Computed values

Within r²SCAN, hexagonal Laves phase GdRu2 is found to have a unit cell dimension a of 5.271 angstrom and a length of lattice vector c of 8.928 angstrom. Measurements on GdRu2 (P63/mmc) find a = 5.271, c = 8.904 Å (MgZn2 type).
Within r2SCAN+rVV10, Cd3SnP2S2 (P-4) is found to have an enthalpy of formation of -0.47 eV atom⁻¹.
Pd3Au4Zn2 (Immm) was studied in r²SCAN, where its ratio of absorption cross-section to particle volume for a small sphere suspended in water at wavelengths of 400 to 700 nm equals 22 μm²/μm³ and its ratio of absorption cross-section to particle volume for a small sphere suspended in water at wavelengths of 700 to 1350 nm equals 5.1 μm²/μm³.
Within HSE, CaScZn4 (Pmmm) is found to have an average DOS within approximately ±0.2 eV of the Fermi level of 0.432 states/eV per atom, a Hill-averaged shear modulus GH of 36.90 GPa, an E_VRH of 90.92 GPa, an isotropic Poisson ratio (VRH) of 0.232, a polycrystalline longitudinal elastic wave velocity vl of 4.630 km/s and a polycrystalline transverse sound velocity of 2.734 km/s.
Within r²SCAN, Ca2YSbO6 (Pc) is found to have a minimum antimony–oxygen bond distance d_min of 1.97 angstrom, a minimum calcium–oxygen bond distance d_min of 2.24 angstrom and a minimum yttrium–oxygen bond distance d_min of 2.24 angstrom.
Within r2SCAN+rVV10, LuPSe4 (P-1) is found to have an electric field gradient Vzz at Lu of -7.96 ×10²¹ V/m², an EFG asymmetry parameter η at the Lu site of 0.67, a magnitude of e²qQ/h at the Lu site of 672 MHz, a frequency of the uppermost Lu NQR line of 137 MHz, an electric field gradient Vzz at P of -1.45 ×10²¹ V/m² and an EFG asymmetry parameter η at the P site of 0.37.
Within r²SCAN, Sr2MgRh2 (Immm) is found to have an absorptive part of the interband relative permittivity at 0.5 eV of 30, an absorptive part of the interband relative permittivity at 0.75 eV of 15, an absorptive part of the interband relative permittivity at 1 eV of 12, an absorptive part of the interband relative permittivity at 1.25 eV of 15, an absorptive part of the interband relative permittivity at 1.5 eV of 16 and an absorptive part of the interband relative permittivity at 2 eV of 14.
Na3V(AsO4)(CO3) (P21/m) was studied in r2SCAN+U, where its electric field gradient Vzz at V equals 2.13 ×10²¹ V/m², its EFG asymmetry parameter η at the V site equals 0.64, its magnitude of e²qQ/h at the V site equals 2.67 MHz, its frequency of the uppermost V NQR line equals 0.548 MHz, its electric field gradient Vzz at C equals 2.95 ×10²¹ V/m² and its EFG asymmetry parameter η at the C site equals 0.09.